First-principles data

## Sc6CuAs2 [P-62m]
r²SCAN results
E_above_hull: 23 meV/atom
atomization energy per atom: 4.54 eV/atom
DOS(E_F): 0.53 per eV per atom
γ_band: 11.34 mJ/(mol K²)
theoretical density: 4.43 g/cc

## tetragonal InRhMg2 [P4/mmm]
r²SCAN results
E_above_hull: 49 meV/atom
atomization energy per atom: 3.19 eV/atom
DOS(E_F): 0.31 per eV per atom
γ_band: 2.96 mJ/(mol K²)
theoretical density: 6.03 g/cc

## tetragonal Ir4La2Ge3Sb [P-4m2]
r²SCAN results
E_above_hull: 20 meV/atom
atomization energy per atom: 5.88 eV/atom
DOS(E_F): 0.35 per eV per atom
γ_band: 8.2 mJ/(mol K²)
theoretical density: 11.84 g/cc
formation energy with SOC: -0.812 eV/atom

## cubic AgCoSc4 [F-43m]
r²SCAN results
E_above_hull: 13 meV/atom
atomization energy per atom: 4.15 eV/atom
DOS(E_F): 1.11 per eV per atom
γ_band: 15.66 mJ/(mol K²)
theoretical density: 4.84 g/cc

## trigonal Bi2Pd4Ba3Sb2 [P-3m1]
r2SCAN+rVV10 results
E_above_hull: 95 meV/atom
atomization energy per atom: 3.98 eV/atom
DOS(E_F): 0.46 per eV per atom
γ_band: 11.9 mJ/(mol K²)
theoretical density: 7.69 g/cc
formation energy with SOC: -0.765 eV/atom

## MgRh2ZnGa2 [P-3m1]
r²SCAN results
E_above_hull: 101 meV/atom
atomization energy per atom: 3.79 eV/atom
DOS(E_F): 0.35 per eV per atom
γ_band: 4.92 mJ/(mol K²)
theoretical density: 8.38 g/cc

## cubic CuRuY2 [Fm-3m]
r²SCAN results
E_above_hull: 10 meV/atom
atomization energy per atom: 4.91 eV/atom
DOS(E_F): 0.54 per eV per atom
γ_band: 5.04 mJ/(mol K²)
theoretical density: 7.09 g/cc

## tetragonal Pd3NiBa2Sb4 [P-4m2]
r²SCAN results
E_above_hull: 25 meV/atom
atomization energy per atom: 3.90 eV/atom
DOS(E_F): 0.54 per eV per atom
γ_band: 12.8 mJ/(mol K²)
theoretical density: 7.87 g/cc
formation energy with SOC: -0.771 eV/atom

## monoclinic SnRhS4 [C2/m]
r2SCAN+rVV10 results
E_above_hull: 104 meV/atom
atomization energy per atom: 4.05 eV/atom
DOS(E_F): 0.66 per eV per atom
γ_band: 9.30 mJ/(mol K²)
theoretical density: 4.85 g/cc
formation energy with SOC: -0.449 eV/atom

## orthorhombic Ag2Ru2La7 [Cmmm]
r²SCAN results
E_above_hull: 101 meV/atom
atomization energy per atom: 4.36 eV/atom
DOS(E_F): 0.97 per eV per atom
γ_band: 25.1 mJ/(mol K²)
theoretical density: 6.80 g/cc

## orthorhombic La4C2F5 [Immm]
r²SCAN results
E_above_hull: 73 meV/atom
atomization energy per atom: 6.01 eV/atom
DOS(E_F): 0.21 per eV per atom
γ_band: 5.4 mJ/(mol K²)
theoretical density: 5.47 g/cc

## rhombohedral InMgTe2 [R-3m]
r2SCAN+rVV10 results
E_above_hull: 76 meV/atom
atomization energy per atom: 3.03 eV/atom
DOS(E_F): 0.25 per eV per atom
γ_band: 2.40 mJ/(mol K²)
theoretical density: 5.85 g/cc
formation energy with SOC: -0.650 eV/atom

## Hf2Co3Ru [P63/mmc]
r²SCAN results
E_above_hull: 130 meV/atom
atomization energy per atom: 5.85 eV/atom
DOS(E_F): 0.70 per eV per atom
γ_band: 9.96 mJ/(mol K²)
theoretical density: 12.3 g/cc
formation energy with SOC: -0.323 eV/atom

## hexagonal AuRbTe [P6_3/mmc]
r2SCAN+rVV10 results
E_above_hull: 0.0 meV/atom
atomization energy per atom: 3.12 eV/atom
DOS(E_F): 0.02 per eV per atom
γ_band: 0.15 mJ/(mol K²)
theoretical density: 6.92 g/cc
formation energy with SOC: -0.724 eV/atom

## monoclinic Ga4Pt2Y3 [C2/m]
r²SCAN results
E_above_hull: 20 meV/atom
atomization energy per atom: 4.94 eV/atom
DOS(E_F): 0.29 per eV per atom
γ_band: 6.03 mJ/(mol K²)
theoretical density: 8.61 g/cc
formation energy with SOC: -1.031 eV/atom

## tetragonal AlGa9Zn2 [P4/mmm]
r²SCAN results
E_above_hull: 151 meV/atom
atomization energy per atom: 2.52 eV/atom
DOS(E_F): 0.38 per eV per atom
γ_band: 10.9 mJ/(mol K²)
theoretical density: 6.22 g/cc